Computed values

## SrCu$_2$As$_2$ (I4/mmm, tetragonal)
DFT (r2SCAN) results
L*: 74
colour parameter a*: -6
b* (CIELAB color): 6
C* value in CIELAB color space: 9

## Cs$_4$AuCl$_3$ (Cmmm, orthorhombic)
r²SCAN+rVV10 results
Cs 5p orbital occupancy per atom: 6.0
occupied Cs 5p band center relative to the valence band maximum: -7.27 eV
Au 5d orbital occupancy per atom: 10
occupied Au 5d band center relative to the valence band maximum: -1.15 eV
Cl 3p orbital occupancy per atom: 5.8
occupied Cl 3p band center relative to the valence band maximum: -1.70 eV

## Ra$_2$EuRhO$_6$ (Fm-3m, cubic)
hybrid DFT (HSE06) results
calculated direct gap E$_g$^dir: 0.37 eV

## Fe$_5$Sn$_2$B (I4/mcm, tetragonal)
DFT (r2SCAN) results
formation energy from the elements: 0.18 eV per atom